Simulation summary

CaHfSb2 [R3m] was studied in r2SCAN+rVV10, where its energy above the convex hull equals 60 meV per atom, its cohesive energy (E_coh) equals 4.47 eV atom⁻¹, its density of states at the Fermi energy equals 0.23 per eV per atom, its bare electronic specific heat coefficient γ equals 2.16 mJ/(mol K²), its mass per unit volume equals 6.85 g/cm^3 and its energy of formation including the spin-orbit interaction equals -0.854 eV atom⁻¹.
gamma''-NbNi3 [I4/mmm] was studied in DFT-r2SCAN, where its energy above the convex hull equals 7 meV per atom, its cohesive energy (E_coh) equals 5.37 eV atom⁻¹, its density of states at the Fermi energy equals 0.38 per eV per atom, its bare electronic specific heat coefficient γ equals 3.60 mJ/(mol K²) and its mass per unit volume equals 9.26 g/cm^3.
La2AgMnSe5 [Cmcm] was studied in DFT-r2SCAN, where its energy above the convex hull equals 75 meV per atom, its cohesive energy (E_coh) equals 4.45 eV atom⁻¹, its density of states at the Fermi energy equals 0.27 per eV per atom, its bare electronic specific heat coefficient γ equals 5.85 mJ/(mol K²) and its mass per unit volume equals 6.34 g/cm^3.
Cu3Zn2 [R-3m] was studied in DFT-r2SCAN, where its energy above the convex hull equals 49 meV per atom, its cohesive energy (E_coh) equals 2.97 eV atom⁻¹, its density of states at the Fermi energy equals 0.27 per eV per atom, its bare electronic specific heat coefficient γ equals 3.25 mJ/(mol K²) and its mass per unit volume equals 8.68 g/cm^3.
Within DFT-r2SCAN, Ba2InSn3 [Cm] is found to have an energy above the convex hull of 25 meV per atom, a cohesive energy (E_coh) of 3.38 eV atom⁻¹, a density of states at the Fermi energy of 0.43 per eV per atom, a bare electronic specific heat coefficient γ of 6.06 mJ/(mol K²), a mass per unit volume of 5.77 g/cm^3 and an energy of formation including the spin-orbit interaction of -0.677 eV atom⁻¹.
Y2RhPt [Amm2] was studied in DFT-r2SCAN, where its energy above the convex hull equals 26 meV per atom, its cohesive energy (E_coh) equals 5.93 eV atom⁻¹, its density of states at the Fermi energy equals 0.52 per eV per atom, its bare electronic specific heat coefficient γ equals 4.84 mJ/(mol K²), its mass per unit volume equals 9.14 g/cm^3 and its energy of formation including the spin-orbit interaction equals -1.067 eV atom⁻¹.
Within DFT-r2SCAN, CaScAu4Zn2 [R-3m] is found to have an energy above the convex hull of 86 meV per atom, a cohesive energy (E_coh) of 3.43 eV atom⁻¹, a density of states at the Fermi energy of 0.44 per eV per atom, a bare electronic specific heat coefficient γ of 8.40 mJ/(mol K²), a mass per unit volume of 10.96 g/cm^3 and an energy of formation including the spin-orbit interaction of -0.596 eV atom⁻¹.
Sr3CuAu3 [C2/m] was studied in DFT-r2SCAN, where its energy above the convex hull equals 40 meV per atom, its cohesive energy (E_coh) equals 3.46 eV atom⁻¹, its density of states at the Fermi energy equals 0.52 per eV per atom, its bare electronic specific heat coefficient γ equals 8.61 mJ/(mol K²), its mass per unit volume equals 8.03 g/cm^3 and its energy of formation including the spin-orbit interaction equals -0.665 eV atom⁻¹.
Within DFT-r2SCAN, Ti7Rh4Ir2B8 [Pm] is found to have an energy above the convex hull of 55 meV per atom, a cohesive energy (E_coh) of 6.57 eV atom⁻¹, a density of states at the Fermi energy of 0.38 per eV per atom, a bare electronic specific heat coefficient γ of 18.7 mJ/(mol K²), a mass per unit volume of 8.65 g/cm^3 and an energy of formation including the spin-orbit interaction of -0.930 eV atom⁻¹.
Within DFT-r2SCAN, Ba2Pd3As5 [Ibam] is found to have an energy above the convex hull of 89 meV per atom, a cohesive energy (E_coh) of 3.81 eV atom⁻¹, a density of states at the Fermi energy of 0.46 per eV per atom, a bare electronic specific heat coefficient γ of 10.8 mJ/(mol K²) and a mass per unit volume of 7.40 g/cm^3.
SrCa7Mn8O23 [Pm] was studied in r2SCAN+U, where its energy above the convex hull equals 42 meV per atom, its density of states at the Fermi energy equals 0.08 per eV per atom, its bare electronic specific heat coefficient γ equals 7.4 mJ/(mol K²) and its mass per unit volume equals 4.59 g/cm^3.
Within DFT-r2SCAN, Sc2ZrSnB [P4/mmm] is found to have an energy above the convex hull of 76 meV per atom, a cohesive energy (E_coh) of 5.29 eV atom⁻¹, a density of states at the Fermi energy of 0.42 per eV per atom, a bare electronic specific heat coefficient γ of 4.90 mJ/(mol K²), a mass per unit volume of 5.18 g/cm^3 and an energy of formation including the spin-orbit interaction of -0.648 eV atom⁻¹.
LaRh4Se8 [R-3m] was studied in DFT-r2SCAN, where its energy above the convex hull equals 89 meV per atom, its cohesive energy (E_coh) equals 4.31 eV atom⁻¹, its density of states at the Fermi energy equals 0.67 per eV per atom, its bare electronic specific heat coefficient γ equals 20.5 mJ/(mol K²) and its mass per unit volume equals 6.39 g/cm^3.
Within DFT-r2SCAN, Pt2AuAl [P4/mmm] is found to have an energy above the convex hull of 22 meV per atom, a cohesive energy (E_coh) of 5.25 eV atom⁻¹, a density of states at the Fermi energy of 0.24 per eV per atom, a bare electronic specific heat coefficient γ of 2.24 mJ/(mol K²), a mass per unit volume of 16.66 g/cm^3 and an energy of formation including the spin-orbit interaction of -0.625 eV atom⁻¹.
Within DFT-r2SCAN, FeIr2Zn [C2/m] is found to have an energy above the convex hull of 87 meV per atom, a cohesive energy (E_coh) of 5.25 eV atom⁻¹, a density of states at the Fermi energy of 0.54 per eV per atom, a bare electronic specific heat coefficient γ of 5.04 mJ/(mol K²), a mass per unit volume of 15.34 g/cm^3 and an energy of formation including the spin-orbit interaction of -0.154 eV atom⁻¹.
Within DFT-r2SCAN, LaPd5Ag2 [I4/mmm] is found to have an energy above the convex hull of 19 meV per atom, a cohesive energy (E_coh) of 4.21 eV atom⁻¹, a density of states at the Fermi energy of 0.23 per eV per atom, a bare electronic specific heat coefficient γ of 4.40 mJ/(mol K²) and a mass per unit volume of 10.63 g/cm^3.
Cs2Na2BaF7 [C2/m] was studied in DFT-r2SCAN, where its energy above the convex hull equals 39 meV per atom, its cohesive energy (E_coh) equals 3.95 eV atom⁻¹, its density of states at the Fermi energy equals 0.45 per eV per atom, its bare electronic specific heat coefficient γ equals 12.6 mJ/(mol K²) and its mass per unit volume equals 4.43 g/cm^3.
Within DFT-r2SCAN, Ag3Al [Imm2] is found to have an energy above the convex hull of 25 meV per atom, a cohesive energy (E_coh) of 3.09 eV atom⁻¹, a density of states at the Fermi energy of 0.26 per eV per atom, a bare electronic specific heat coefficient γ of 2.44 mJ/(mol K²) and a mass per unit volume of 8.73 g/cm^3. When Ag3Al (Mn type (cP20), P4332) is measured, the density is 8.7 g/cm³.
Ba3RuO6 [C2/m] was studied in DFT-r2SCAN, where its energy above the convex hull equals 59 meV per atom, its cohesive energy (E_coh) equals 5.21 eV atom⁻¹, its density of states at the Fermi energy equals 0.48 per eV per atom, its bare electronic specific heat coefficient γ equals 11.3 mJ/(mol K²) and its mass per unit volume equals 6.06 g/cm^3.
Within DFT-r2SCAN, SrAg8Zn4 [I4/mmm] is found to have an energy above the convex hull of 0.0 meV per atom, a cohesive energy (E_coh) of 2.49 eV atom⁻¹, a density of states at the Fermi energy of 0.34 per eV per atom, a bare electronic specific heat coefficient γ of 10.3 mJ/(mol K²) and a mass per unit volume of 8.69 g/cm^3.
Within DFT-r2SCAN, YAg3 [Pmmn] is found to have an energy above the convex hull of 12 meV per atom, a cohesive energy (E_coh) of 3.43 eV atom⁻¹, a density of states at the Fermi energy of 0.41 per eV per atom, a bare electronic specific heat coefficient γ of 3.84 mJ/(mol K²) and a mass per unit volume of 8.53 g/cm^3.
Within DFT-r2SCAN, Ba6Sr3Pt [Cmcm] is found to have an energy above the convex hull of 16 meV per atom, a cohesive energy (E_coh) of 2.56 eV atom⁻¹, a density of states at the Fermi energy of 0.81 per eV per atom, a bare electronic specific heat coefficient γ of 19.1 mJ/(mol K²), a mass per unit volume of 3.67 g/cm^3 and an energy of formation including the spin-orbit interaction of -0.219 eV atom⁻¹.
Pr5Ge3C [P63/mcm] was studied in DFT-r2SCAN, where its energy above the convex hull equals 101 meV per atom, its density of states at the Fermi energy equals 0.97 per eV per atom, its bare electronic specific heat coefficient γ equals 20.61 mJ/(mol K²) and its mass per unit volume equals 6.57 g/cm^3.
Within DFT-r2SCAN, CrZrTi2S6 [R3] is found to have an energy above the convex hull of 71 meV per atom, a cohesive energy (E_coh) of 5.11 eV atom⁻¹, a density of states at the Fermi energy of 0.35 per eV per atom, a bare electronic specific heat coefficient γ of 8.4 mJ/(mol K²) and a mass per unit volume of 3.81 g/cm^3.